Simulation summary

crystal & space group & theory & result \\
\hline
Zr6Co16Si7 & Fm-3m & r²SCAN & density 7.61 g/cm³; energy above competing phases -50 meV/atom; cohesive energy 5.51 eV/atom; states at Fermi level 0.43 per eV per atom \\
MoBr2Cl & C2/c & r2SCAN+U+rVV10 & volume 25.5 Å³/atom \\